Simulation summary

* Zr2Pt2Se7Te (space group P3m1), +0.5% uniaxial strain along [1-100]: HSE06+D3(BJ) density of states within about 0.4 eV of the Fermi level 0.154 states/eV per atom, energy relative to the unstrained cell 0.211 meV/atom, uniaxial stress, positive in tension 0.610 GPa
* NaLiCdTiO4 (space group I-4): PBEsol static dielectric constant 8
* Mn3Pt (space group P-4m2), +1.6% strain along the [100] axis, no transverse cell relaxation: PBEsol+DMFT largest lasting moment of a d shell in the paramagnet 3.097 μB, largest instantaneous moment of a d shell 3.381 μB
* Mn3Ge (space group P63/mmc), at 8 GPa: LDA magnetic moment 0.9 μB per atom; vs experimental value: Mn3Ge (D0_22, I4/mmm) at ambient pressure: saturation moment per atom = 0.23 μB (298 K, composition Mn3.4Ge)
* SrIrPdGe2 (space group P4/nmm): r2SCAN quadrupole coupling size (Pd) 134 MHz, highest NQR line (Pd) 40.1 MHz
* Na2MgGeO4 (space group Pc): HSE06 calculated band gap 5.2 eV
* Cd2OSe (space group I-42d): r2SCAN nearest neighbours (Cd–O) 2.21 Å, nearest neighbours (Cd–Se) 2.65 Å
* Sc3Al2Ge4 (space group C2/m): r2SCAN field gradient Vzz (Al) 1.47 ×10²¹ V/m², field gradient's asymmetry (Al) 0.64, quadrupole coupling size (Al) 5.21 MHz, highest NQR line (Al) 1.46 MHz